First-principles data

VI3O9 (space group P63)
functional: PBE+U
cell volume: 413.1 Å³
number of formula units Z: 2

V3CrO6 (space group C2)
functional: PBE+U
conventional cell volume: 424.8 Å³
number of formula units Z: 4
volume per atom: 10.62 Å³